Calculated properties

We ran DFT-r2SCAN on NaAgGa2Te4 (space group I-4) and found that its magnetic moment is 0.00 μB/atom.
We ran DFT-HSE06 on Ho(IO3)3 (space group R-3) (remark: 4f levels left out) and found that its theoretical band gap is 5.45 eV.
We ran DFT-HSE06 on BeNaH3 (space group Pnma) and found that its magnetic moment is 0.00 μB/atom.
When Mg(OH)2·H2O (space group P1) is calculated with rev-vdW-DF2, the magnetic moment is 0.00 μB/atom.
When AlAgRuTi (space group I-4m2) is calculated with DFT-PBEsol, the lattice constant a is 3.734 Å, the lattice constant c is 8.510 Å, the density is 7.943 g/cm³ and the mean distance to the nearest neighbour is 2.640 Å.
We ran r2SCAN+rVV10 on manganese nickel nitride (space group P4/nmm) and found that its largest atomic moment is 3.54 μB, its magnetisation is 0.00 T, its size of the spin polarisation at Fermi level is 0.0 % and its lead of parallel spins over the best other order is -162 meV per magnetic atom.
When Ga3Ca5 (space group I4/mcm) is calculated with DFT-PBE, the formation energy is -0.38 eV/atom.
When ordered TbOBr0.5Cl0.5 (space group P4/nmm) is calculated with rev-vdW-DF2 (remark: 4f levels left out), the depth of a free layer's highest filled level below the vacuum's is 7.45 eV, the theoretical excess of a free layer's least direct gap over its band gap is 0.00 eV, the theoretical excess of a free layer's band gap over the crystal's is 0.15 eV and the step in the vacuum level across a free layer is 0.00 eV.